Within r2SCAN meta-GGA, a (210)-oriented Pb1 Pd1 Sn1 surface (Cmce) is found to have a surface energy γ of 0.56 J m⁻².
a (11-1)-oriented Ni1 O6 Sc1 Sr3 surface (C2/c) (terminated by 2 Sr, with O beneath) was studied in r²SCAN+U, where its surface energy γ equals 1.05 J m⁻².
Within r2SCAN meta-GGA, a (041)-oriented Cs1 Te3 Y1 Zn1 surface (Cmcm) is found to have a surface energy γ of 0.30 J m⁻².
a (100)-oriented S2 Sc2 Se1 surface (Immm) (7.4 Å film) was studied in r2SCAN meta-GGA, where its surface energy γ equals 0.98 J m⁻².
a (100)-oriented L21 TiMnCo2 surface was studied in r2SCAN meta-GGA, where its surface energy γ equals 2.74 J m⁻².
Within r2SCAN meta-GGA, a (10-10)-oriented Ni1 P2 Zr2 surface (P6_3/mmc) (terminated by P (out of Zr2P), with 2 Zr (out of Zr2P) and Ni2P2 beneath) is found to have a surface energy γ of 1.93 J m⁻².
Within r²SCAN+rVV10, a (0001)-oriented As2 Hf1 Li2 surface (P-3m1) is found to have a surface energy γ of 0.48 J m⁻².
a (151)-oriented scandium disilicide surface (Cmmm) was studied in r2SCAN meta-GGA, where its surface energy γ equals 0.95 J m⁻².
Within r2SCAN meta-GGA, the (110) surface of antiperovskite MgCo3C (Pm-3m) is found to have a surface energy γ of 2.32 J m⁻².
The (10-11) surface of AgZnAl2 (R-3m) (ending in half a plane of Zn over Al) was studied in r2SCAN meta-GGA, where its surface energy γ equals 0.84 J m⁻².
Within r2SCAN meta-GGA, the (021) surface of Na2Pd5P3 (C2/c) is found to have a surface energy γ of 0.63 J m⁻².
a (210)-oriented Hf1 N2 Zn1 surface (Pna2_1) was studied in r2SCAN meta-GGA (remark: perhaps lowered by a distortion), where its surface energy γ equals 1.77 J m⁻².
Within r2SCAN meta-GGA, a (111)-oriented N8 Sc5 Ta2 surface (C2/m) is found to have a surface energy γ of 1.61 J m⁻².
a (31-2)-oriented Ca1 Co1 N2 Sr1 surface (C2/m) was studied in r2SCAN meta-GGA, where its surface energy γ equals 0.83 J m⁻².
Within r2SCAN meta-GGA, a (103)-oriented ordered Mg0.5Cd0.5Se surface (I-42d) is found to have a surface energy γ of 0.57 J m⁻².
Within DFT-LDA, a (110)-oriented ordered Hg0.5Zn0.5Te surface (I-42d) (8.9 Å film) (remark: doubtful: it includes the strain energy of another functional's geometry) is found to have a surface energy γ of 0.32 J m⁻².
Within BLYP, the (11-20) surface of MgYNi2Si2 (P-3m1) (6.0 Å film) (remark: doubtful: it includes the strain energy of another functional's geometry) is found to have a surface energy γ of 1.22 J m⁻².
Within r2SCAN meta-GGA, the (013) surface of Au8SnS6 (Pna21) is found to have a surface energy γ of 0.26 J m⁻².
Within r²SCAN+U, a (211)-oriented Ba1 Lu2 Mn1 O5 surface (Pnma) is found to have a surface energy γ of 1.23 J m⁻².
Within r²SCAN+rVV10, a (11-20)-oriented Ac1 Ag1 Cd1 Sb2 surface (P3m1) is found to have a surface energy γ of 0.70 J m⁻².
a (101)-oriented Al1 Bi2 Br1 Cl4 Se2 surface (P-1) (terminated by half a plane of Br, with Cl beneath) was studied in r²SCAN+rVV10, where its surface energy γ equals 0.22 J m⁻².
Within r2SCAN meta-GGA, a (0001)-oriented Co1 Ge1 Ni1 Sb1 Zr2 surface (R3m) (no spin) (remark: may be polar) is found to have a surface energy γ of 1.89 J m⁻².
a (001)-oriented B1 N1 Zr4 surface (Imma) was studied in r2SCAN meta-GGA, where its surface energy γ equals 1.81 J m⁻².
Within DFT (PBEsol), a (11-20)-oriented Bi1 Cl6 Co1 Rb1 surface (P312) (6.7 Å film) is found to have a surface energy γ of 0.05 J m⁻².
a (001)-oriented C2 Si2 U3 surface (I4/mmm) (terminated by half a plane of U, with Si, U and C beneath) was studied in r2SCAN meta-GGA, where its surface energy γ equals 1.68 J m⁻².
Within r2SCAN meta-GGA, a (110)-oriented Al2 Ca3 P4 surface (C2/c) (AlP-terminated, with Ca beneath) is found to have a surface energy γ of 0.92 J m⁻².
a (11-20)-oriented La1 O6 Pt1 Sb1 surface (P312) (10.5 Å film) was studied in DFT (PBEsol), where its surface energy γ equals 1.49 J m⁻².
The (0001) surface of Zr5In4C4 (P-3m1) was studied in r2SCAN meta-GGA, where its surface energy γ equals 0.16 J m⁻².
a (001)-oriented modified spinel magnesium orthosilicate surface (terminated by half a plane of Mg2O8, with Mg beneath) was studied in r2SCAN meta-GGA, where its surface energy γ equals 1.58 J m⁻².
a (3-1-21)-oriented Ga8 Ge15 Sr4 surface (R3) was studied in r²SCAN+rVV10 (remark: may be polar), where its surface energy γ equals 0.97 J m⁻².
Within r²SCAN+U, a (110)-oriented O3 Si1 V1 surface (C2/c) (O-terminated, with V beneath) is found to have a surface energy γ of 1.33 J m⁻².
Within r²SCAN+rVV10, a (001)-oriented Pb5 S17 Sb8 surface (C2/c) is found to have a surface energy γ of 0.40 J m⁻².